compound & symmetry & method & remark & result \\
\hline
TaW$_4$Mo & Cmm2 & MACE-MPA-0 (machine-learned potential) & - & unit cell volume 195.9 Å³; number of atoms in the cell 12 \\
Pb$_4$S$_2$SeTe & P4mm & SevenNet-0 (machine-learned potential) & - & unit cell volume (8 atoms) 242.0 Å³ \\
BeAg2GeO4 & I-4 & HSE06 & - & unit cell volume 189.8 Å³; number of formula units Z 2 \\
Ba2P2O7 & Pnma & r2SCAN & - & unit cell volume 726.4 Å³; number of atoms in the cell 44 \\
CdZn$_5$S$_6$ & Pmm2 & r2SCAN & - & unit cell volume (12 atoms) 245.2 Å³ \\
BaTi$_2$O$_5$ & C2 & r2SCAN & - & unit cell volume 612.5 Å³; number of atoms in the cell 48 \\
hcp Li & - & SevenNet-l3i5 (machine-learned potential) & - & unit cell volume 40.18 Å³; number of atoms in the cell 2; volume per atom 20.09 Å³ \\
TiTa$_2$NbS$_8$ & P2/m & rVV10 & - & unit cell volume (12 atoms) 238.3 Å³ \\
CoInAl$_2$ & Cmcm & MACE-MPA-0 (machine-learned potential) & doubtful: it relaxed to a cell whose proportions differ from the given one's by over 8% & unit cell volume (Z = 4) 255.3 Å³ \\
Fe$_2$AsSb & Amm2 & PBEsol & - & unit cell volume (24 atoms) 359.8 Å³; volume per atom 14.99 Å³ \\
MoAlGe & I4mm & PBEsol+SOC & - & unit cell volume 89.26 Å³; number of atoms in the cell 6 \\
Hf$_2$GeSiO$_8$ & I-4 & MACE-MPA-0 (machine-learned potential) & - & unit cell volume 246.1 Å³; number of atoms in the cell 24; volume per atom 10.25 Å³ \\